Simulation summary

At the r2SCAN+rVV10 level, In5Ba2P5 in Pnma, no. 62 shows a volume of the conventional unit cell of 1265 Å³ and a number of atoms in the cell of 48.
At the GGA-PBE level, TaTiLaO6 in P312, no. 149 shows a unit cell volume (Z = 1) of 123.9 Å³.
At the SevenNet-0 (machine-learned potential) level, TiGe in I-4m2, no. 119 shows a conventional cell volume (Z = 2) of 68.03 Å³.
At the MACE-MPA-0 (machine-learned potential) level, BiSb in P2/m shows a unit cell volume of 417.9 Å³ and a number of atoms in the cell of 12.
According to PET-OMAD-S (machine-learned potential), Zr2NbCN2 in P3m1 has a unit cell volume of 69.52 Å³ and a number of formula units Z of 1.
According to rev-vdW-DF2, α-V2C has a volume of the unit cell of 129.5 Å³ and a number of formula units Z of 4.
At the r²SCAN level, BaY2WTe6 in P21/m shows a cell volume (60 atoms) of 2204 Å³.
At the HSE06 level, SnAuPd2Ag2 in P1, no. 1 shows a volume of the conventional unit cell of 102.9 Å³ and a number of atoms in the cell of 6.
According to GGA-PBEsol, CaSr2Ba3O6 in C2, no. 5 has a unit cell volume of 437.7 Å³ and a number of atoms in the cell of 24.
According to GGA-PBE, cubic AlLaO3 in Pm-3m, no. 221 has a cell volume (Z = 1) of 55.61 Å³ and a volume per atom of 11.12 Å³.
According to LDA+SOC, Bi2SnMg in R3m, no. 160 has a volume of the conventional unit cell (hexagonal axes, 12 atoms) of 431.3 Å³.
At the GGA-PBEsol level, Cu2CaLi3 in P6/mmm, no. 191 shows a volume of the unit cell of 104.1 Å³ and a number of formula units Z of 1.
At the B3LYP level, Pt7GaO15F in R3 shows a unit cell volume (hexagonal axes, 72 atoms) of 730.1 Å³.
At the PBE+D3(BJ) level, HgZn2Te3 in P63mc shows a volume of the conventional unit cell (12 atoms) of 362.9 Å³ and a volume per atom of 30.24 Å³.
At the r²SCAN level, Hg3AgMg2 in R-3m, no. 166 shows a volume of the unit cell (hexagonal axes, 18 atoms) of 392.2 Å³.
At the r²SCAN level, elpasolite K2NaScF6 in Fm-3m shows a cell volume V (40 atoms) of 600.4 Å³.